| formula | symmetry | method | energy above the hull (EAH) [meV/atom] | cohesive energy [eV/atom] | N(E_F) [per eV per atom] | band-structure Sommerfeld coefficient γ_band [mJ/(mol K²)] | crystal density [g cm⁻³] | energy of formation including the spin-orbit interaction [eV/atom] |
|---|---|---|---|---|---|---|---|---|
| MgRhPt2B | P4/mmm | r2SCAN | 74 | 5.51 | 0.06 | 0.75 | 12.43 | -0.539 |